Calculated properties

crystal, symmetry, theory, result
ferroelectric TaLiO3, "R3c, rhombohedral", PET-MAD-S 1.6+D3(BJ) (machine-learned potential), "unit cell volume (hexagonal axes, 30 atoms) 310.2 Å³"
SnPbTe2, "R-3m, rhombohedral", DFT-PBEsol, volume of the unit cell (hexagonal axes) 387.4 Å³; number of atoms in the cell 12
Fe2BaO4, "P6322, hexagonal", DFT-PBEsol, cell volume V (Z = 2) 216.0 Å³
inverse Heusler CoFe2Si, "F-43m, cubic", PET-OMat-S (machine-learned potential), cell volume V 176.7 Å³; number of formula units Z 4; volume per atom 11.04 Å³
PdCaO2, "Cmcm, orthorhombic", DFT-r2SCAN, volume of the conventional unit cell 229.4 Å³; number of formula units Z 4
LaKSeTe, "R3m, rhombohedral", DFT (LDA), unit cell volume (hexagonal axes) 394.5 Å³; number of atoms in the cell 12; volume per atom 32.87 Å³
MgSiO3 post-perovskite, Cmcm, DFT-r2SCAN, conventional cell volume (Z = 4) 162.4 Å³
ordered Hf0.4Zr0.6N, "I4/mmm, tetragonal", DFT (LDA), unit cell volume (20 atoms) 228.8 Å³
SbBN2, P-6m2, r2SCAN+rVV10, unit cell volume 46.67 Å³; number of formula units Z 1
AgCd2GaS4, Pmn21, r2SCAN+rVV10, cell volume V 370.1 Å³; number of atoms in the cell 16
MoW3Se8, "Pmm2, orthorhombic", PET-OMAD-S+D3(BJ) (machine-learned potential), unit-cell volume 225.5 Å³; number of formula units Z 1; volume per atom 18.79 Å³
MnVP, "P4/nmm, tetragonal", MACE-MPA-0 (machine-learned potential), cell volume V (6 atoms) 70.66 Å³; volume per atom 11.78 Å³
AgScF4, R-3m, DFT-r2SCAN, volume of the conventional unit cell (hexagonal axes) 235.2 Å³; number of formula units Z 3; volume per atom 13.07 Å³
cubic AlP, -, DFT-r2SCAN, conventional cell volume 164.2 Å³; number of atoms in the cell 8; volume per atom 20.52 Å³
Pt2FeZr, "C2/m, monoclinic", DFT-HSE06, cell volume (Z = 2) 127.3 Å³
Lu4IrAuAg2, R-3m, DFT-PBEsol, unit cell volume (hexagonal axes) 485.8 Å³; number of atoms in the cell 24